Calculated properties

Task: estimate the HSE06 result for monoclinic rubidium cerium oxide (Rb2CeO3) (C2/m, No. 12).
Answer: calculated minimum direct band gap 4.03 eV and calculated SOC-corrected band gap 3.94 eV

Q: What does r2SCAN+U give for CoF2 (P42/mnm) (at 600 K)?
A: The intragrain lattice thermal conductivity along a for a grain size of 100 nm is 3.5 W/(m K), the κ_L along b in a single 100 nm grain is 3.5 W/(m K) and the intragrain lattice thermal conductivity along c for a grain size of 100 nm is 5.6 W/(m K).

Task: estimate the r2SCAN result for Pd2Pt3Cu2 (C2/m).
Answer: electric field gradient V_zz at Pd -1.31 ×10²¹ V/m², magnitude of C_Q(Pd) 21.0 MHz, highest nuclear quadrupole resonance frequency of palladium 5.96 MHz, electric field gradient V_zz at Cu -0.82 ×10²¹ V/m² and Cu quadrupolar asymmetry parameter η_Q 0.71

Task: estimate the PBEsol result for Cu on the Ge site in D019 Fe3Ge (substituted fraction x = 1/6).
Answer: substitution energy 0.85 eV

Q: What does r2SCAN give for orthorhombic ordered In0.8Ga0.2Sn (Cmmm, No. 65)?
A: The ΔH_f is 0.14 eV/atom.

Q: What does r2SCAN give for cubic intermetallic Nb3W (Fm-3m, No. 225)?
A: The bulk modulus is 208 GPa.

Task: estimate the r2SCAN result for rhombohedral stannum indium sulfide (In4SnS8) (R3m, No. 160).
Answer: wavenumber of the most intense infrared band 208 1/cm, I_IR of the strongest band 2306 km/mol, summed IR intensity ΣI_IR 5209 km/mol and max. polar LO freq. 353 1/cm

Q: What does r2SCAN give for cubic LuRa2SbO6 (Fm-3m, No. 225)?
A: The average Bader volume of Ra is 24.7 Å³, the average Bader volume of Lu is 11.6 Å³, the average Bader volume of Sb is 8.9 Å³ and the average Bader volume of O is 13.5 Å³.

Q: What does HSE06 + spin-orbit coupling give for holes in SrSn3Se4 (Pm)?
A: The Seebeck coefficient at 900 K and a carrier concentration of 1e+18 cm⁻³ is 444 μV K⁻¹, the Seebeck coefficient at 900 K and a carrier concentration of 1e+19 cm⁻³ is 327 μV K⁻¹, the Seebeck coefficient at 900 K and a carrier concentration of 1e+20 cm⁻³ is 156 μV K⁻¹ and the Seebeck coefficient at 900 K and a carrier concentration of 1e+21 cm⁻³ is 86 μV K⁻¹.

Task: estimate the r2SCAN with HSE06 band edges result for an O self-interstitial in orthorhombic PdCaP2O7 (Imma, No. 74) (remark: further charges may be stable).
Answer: number of unpaired electrons (q = 0) 2 and number of unpaired electrons (q = -1) 3

Q: What does r2SCAN give for the (10-10) face of hexagonal cerium gold germanide (CeAuGe) (P63mc, No. 186) (a half layer of Ce termination above AuGe)?
A: The Ce magnetic moment (topmost sites, within atomic spheres) is 1.04 μB.

Q: What does r2SCAN+rVV10 give for Ge0.08Sb0.09Te0.83 glass (remark: a learned potential made the glass)?
A: The ρ is 5.67 g/cm^3.